## AuCeZn (Pnma, No. 62)
r2SCAN results
energy above the convex hull: 0.0 meV atom⁻¹
E_coh per atom: 3.64 eV atom⁻¹
density of states at the Fermi energy: 0.58 per eV per atom
unrenormalized Sommerfeld coefficient γ_0: 4.08 mJ/(mol K²)
crystal density: 10.15 g/cm³
formation enthalpy with spin-orbit coupling: -0.705 eV atom⁻¹

## antifluorite diberyllium boride (Be2B) (Fm-3m, No. 225)
r2SCAN results
energy above the convex hull: 106 meV atom⁻¹
E_coh per atom: 4.54 eV atom⁻¹
density of states at the Fermi energy: 0.24 per eV per atom
unrenormalized Sommerfeld coefficient γ_0: 1.68 mJ/(mol K²)
crystal density: 2.01 g/cm³
measured: density = 1.89 g/cm³ (theoretical density)

## AgCuS4Sn2 (Fmm2, No. 42)
r2SCAN results
energy above the convex hull: 104 meV atom⁻¹
E_coh per atom: 3.44 eV atom⁻¹
density of states at the Fermi energy: 0.13 per eV per atom
unrenormalized Sommerfeld coefficient γ_0: 2.56 mJ/(mol K²)
crystal density: 4.89 g/cm³
formation enthalpy with spin-orbit coupling: -0.302 eV atom⁻¹

## Ca3Zn2Sn3 (Cmcm)
r2SCAN results
energy above the convex hull: 41 meV atom⁻¹
E_coh per atom: 2.96 eV atom⁻¹
density of states at the Fermi energy: 0.18 per eV per atom
unrenormalized Sommerfeld coefficient γ_0: 3.44 mJ/(mol K²)
crystal density: 4.95 g/cm³
formation enthalpy with spin-orbit coupling: -0.590 eV atom⁻¹

## V6GeP (Pm-3)
r2SCAN results
energy above the convex hull: 13 meV atom⁻¹
E_coh per atom: 4.96 eV atom⁻¹
density of states at the Fermi energy: 0.95 per eV per atom
unrenormalized Sommerfeld coefficient γ_0: 17.92 mJ/(mol K²)
crystal density: 6.68 g/cm³

## CGaZr2 (R3m, No. 160)
r2SCAN results
energy above the convex hull: 71 meV atom⁻¹
E_coh per atom: 6.26 eV atom⁻¹
density of states at the Fermi energy: 0.28 per eV per atom
unrenormalized Sommerfeld coefficient γ_0: 2.68 mJ/(mol K²)
crystal density: 6.44 g/cm³

## AsN2Se2 (C2/m, No. 12)
r2SCAN+rVV10 results
energy above the convex hull: 84 meV atom⁻¹
E_coh per atom: 3.61 eV atom⁻¹
density of states at the Fermi energy: 0.38 per eV per atom
unrenormalized Sommerfeld coefficient γ_0: 4.45 mJ/(mol K²)
crystal density: 3.87 g/cm³

## Ca2RhP (R3m)
r2SCAN+rVV10 results
energy above the convex hull: 124 meV atom⁻¹
E_coh per atom: 4.32 eV atom⁻¹
density of states at the Fermi energy: 0.61 per eV per atom
unrenormalized Sommerfeld coefficient γ_0: 5.72 mJ/(mol K²)
crystal density: 3.36 g/cm³

## BaGa4Mg (P6/mmm, No. 191)
r2SCAN results
energy above the convex hull: 56 meV atom⁻¹
E_coh per atom: 2.90 eV atom⁻¹
density of states at the Fermi energy: 0.52 per eV per atom
unrenormalized Sommerfeld coefficient γ_0: 7.38 mJ/(mol K²)
crystal density: 5.33 g/cm³

## Mg2Sc2Y3 (Cmmm, No. 65)
r2SCAN results
energy above the convex hull: 80 meV atom⁻¹
E_coh per atom: 3.39 eV atom⁻¹
density of states at the Fermi energy: 0.70 per eV per atom
unrenormalized Sommerfeld coefficient γ_0: 11.55 mJ/(mol K²)
crystal density: 3.42 g/cm³

## Hg2Rb (Imma, No. 74)
r2SCAN results
energy above the convex hull: 0.0 meV atom⁻¹
E_coh per atom: 0.85 eV atom⁻¹
density of states at the Fermi energy: 0.54 per eV per atom
unrenormalized Sommerfeld coefficient γ_0: 3.81 mJ/(mol K²)
crystal density: 7.75 g/cm³
formation enthalpy with spin-orbit coupling: -0.296 eV atom⁻¹
measured: density = 8.06 g/cm³ (KHg2 type)

## B2Ca2Rh5Sn (P4/mbm, No. 127)
r2SCAN results
energy above the convex hull: 0.0 meV atom⁻¹
E_coh per atom: 5.38 eV atom⁻¹
density of states at the Fermi energy: 0.24 per eV per atom
unrenormalized Sommerfeld coefficient γ_0: 5.7 mJ/(mol K²)
crystal density: 8.40 g/cm³
formation enthalpy with spin-orbit coupling: -0.674 eV atom⁻¹

## La2Sn3Zn2 (Cmcm, No. 63)
r2SCAN results
energy above the convex hull: 66 meV atom⁻¹
E_coh per atom: 3.54 eV atom⁻¹
density of states at the Fermi energy: 0.22 per eV per atom
unrenormalized Sommerfeld coefficient γ_0: 3.71 mJ/(mol K²)
crystal density: 6.98 g/cm³
formation enthalpy with spin-orbit coupling: -0.602 eV atom⁻¹

## MnRh2Ta (I4/mmm, No. 139)
r2SCAN results
energy above the convex hull: 0.0 meV atom⁻¹
E_coh per atom: 6.08 eV atom⁻¹
density of states at the Fermi energy: 0.21 per eV per atom
unrenormalized Sommerfeld coefficient γ_0: 2.00 mJ/(mol K²)
crystal density: 12.32 g/cm³
formation enthalpy with spin-orbit coupling: -0.564 eV atom⁻¹

## Mn2Pd8Sc (C2/m, No. 12)
r2SCAN results
energy above the convex hull: 30 meV atom⁻¹
E_coh per atom: 4.48 eV atom⁻¹
density of states at the Fermi energy: 0.31 per eV per atom
unrenormalized Sommerfeld coefficient γ_0: 7.9 mJ/(mol K²)
crystal density: 9.98 g/cm³

## In6Na2Tl (R-3m, No. 166)
r2SCAN results
energy above the convex hull: 36 meV atom⁻¹
E_coh per atom: 2.21 eV atom⁻¹
density of states at the Fermi energy: 0.38 per eV per atom
unrenormalized Sommerfeld coefficient γ_0: 8.01 mJ/(mol K²)
crystal density: 6.48 g/cm³
formation enthalpy with spin-orbit coupling: -0.137 eV atom⁻¹

## BiSc4Se3 (Pmmm, No. 47)
r2SCAN results
energy above the convex hull: 71 meV atom⁻¹
E_coh per atom: 4.77 eV atom⁻¹
density of states at the Fermi energy: 0.60 per eV per atom
unrenormalized Sommerfeld coefficient γ_0: 11.28 mJ/(mol K²)
crystal density: 5.88 g/cm³
formation enthalpy with spin-orbit coupling: -1.512 eV atom⁻¹

## LaS6Sc4 (Cmcm, No. 63)
r2SCAN results
energy above the convex hull: 15 meV atom⁻¹
E_coh per atom: 5.68 eV atom⁻¹
density of states at the Fermi energy: 0.36 per eV per atom
unrenormalized Sommerfeld coefficient γ_0: 9.3 mJ/(mol K²)
crystal density: 3.88 g/cm³

## FeMgY4 (C2/m, No. 12)
r2SCAN results
energy above the convex hull: 97 meV atom⁻¹
E_coh per atom: 3.75 eV atom⁻¹
density of states at the Fermi energy: 0.96 per eV per atom
unrenormalized Sommerfeld coefficient γ_0: 13.62 mJ/(mol K²)
crystal density: 4.29 g/cm³

## C2GaTa3 (P6_3/mmc, No. 194)
r2SCAN results
energy above the convex hull: 0.0 meV atom⁻¹
E_coh per atom: 7.63 eV atom⁻¹
density of states at the Fermi energy: 0.08 per eV per atom
unrenormalized Sommerfeld coefficient γ_0: 1.14 mJ/(mol K²)
crystal density: 13.44 g/cm³
formation enthalpy with spin-orbit coupling: -0.637 eV atom⁻¹

## CoNiP (F-43m)
r2SCAN results
energy above the convex hull: 0.0 meV atom⁻¹
E_coh per atom: 4.76 eV atom⁻¹
density of states at the Fermi energy: 0.41 per eV per atom
unrenormalized Sommerfeld coefficient γ_0: 2.91 mJ/(mol K²)
crystal density: 7.18 g/cm³

## Ca3Ge3Pt (C2/m, No. 12)
r2SCAN results
energy above the convex hull: 0.0 meV atom⁻¹
E_coh per atom: 4.23 eV atom⁻¹
density of states at the Fermi energy: 0.27 per eV per atom
unrenormalized Sommerfeld coefficient γ_0: 4.48 mJ/(mol K²)
crystal density: 5.63 g/cm³
formation enthalpy with spin-orbit coupling: -0.861 eV atom⁻¹

## Ag2Mg2Sr (I4/mmm, No. 139)
r2SCAN results
energy above the convex hull: 8 meV atom⁻¹
E_coh per atom: 2.41 eV atom⁻¹
density of states at the Fermi energy: 0.55 per eV per atom
unrenormalized Sommerfeld coefficient γ_0: 6.45 mJ/(mol K²)
crystal density: 4.70 g/cm³

## B2Mg2Rh5Sb (P4/mbm, No. 127)
r2SCAN results
energy above the convex hull: 0.0 meV atom⁻¹
E_coh per atom: 5.15 eV atom⁻¹
density of states at the Fermi energy: 0.36 per eV per atom
unrenormalized Sommerfeld coefficient γ_0: 8.6 mJ/(mol K²)
crystal density: 8.69 g/cm³
formation enthalpy with spin-orbit coupling: -0.590 eV atom⁻¹

## Sc6Ir2In (Immm)
r2SCAN results
energy above the convex hull: 42 meV atom⁻¹
E_coh per atom: 5.23 eV atom⁻¹
density of states at the Fermi energy: 0.99 per eV per atom
unrenormalized Sommerfeld coefficient γ_0: 21.06 mJ/(mol K²)
crystal density: 6.61 g/cm³
formation enthalpy with spin-orbit coupling: -0.694 eV atom⁻¹

## Ba3Cu4Ga2 (C2/m)
r2SCAN results
energy above the convex hull: 39 meV atom⁻¹
E_coh per atom: 3.24 eV atom⁻¹
density of states at the Fermi energy: 0.60 per eV per atom
unrenormalized Sommerfeld coefficient γ_0: 12.78 mJ/(mol K²)
crystal density: 5.84 g/cm³

## Cs2Ni3RhF12 (R-3m)
r2SCAN+U results
energy above the convex hull: 29 meV atom⁻¹
density of states at the Fermi energy: 0.47 per eV per atom
unrenormalized Sommerfeld coefficient γ_0: 19.8 mJ/(mol K²)
crystal density: 4.67 g/cm³

## IrRu5W2 (Amm2, No. 38)
r2SCAN results
energy above the convex hull: 0.0 meV atom⁻¹
E_coh per atom: 6.96 eV atom⁻¹
density of states at the Fermi energy: 0.72 per eV per atom
unrenormalized Sommerfeld coefficient γ_0: 13.60 mJ/(mol K²)
crystal density: 15.68 g/cm³
formation enthalpy with spin-orbit coupling: -0.142 eV atom⁻¹

## Ag2AsBaSb (P4/nmm, No. 129)
r2SCAN+rVV10 results
energy above the convex hull: 21 meV atom⁻¹
E_coh per atom: 3.46 eV atom⁻¹
density of states at the Fermi energy: 0.41 per eV per atom
unrenormalized Sommerfeld coefficient γ_0: 4.80 mJ/(mol K²)
crystal density: 7.32 g/cm³
formation enthalpy with spin-orbit coupling: -0.573 eV atom⁻¹

## Cr14FeV (Cmmm, No. 65)
r2SCAN results
energy above the convex hull: 59 meV atom⁻¹
E_coh per atom: 3.59 eV atom⁻¹
density of states at the Fermi energy: 0.26 per eV per atom
unrenormalized Sommerfeld coefficient γ_0: 9.6 mJ/(mol K²)
crystal density: 6.70 g/cm³

## Ge2Ru2Tb (I4/mmm, No. 139)
r2SCAN results
energy above the convex hull: 0.0 meV atom⁻¹
density of states at the Fermi energy: 0.44 per eV per atom
unrenormalized Sommerfeld coefficient γ_0: 5.15 mJ/(mol K²)
crystal density: 9.53 g/cm³

## Y6MgRu2 (Immm)
r2SCAN results
energy above the convex hull: 30 meV atom⁻¹
E_coh per atom: 4.58 eV atom⁻¹
density of states at the Fermi energy: 0.87 per eV per atom
unrenormalized Sommerfeld coefficient γ_0: 18.45 mJ/(mol K²)
crystal density: 5.28 g/cm³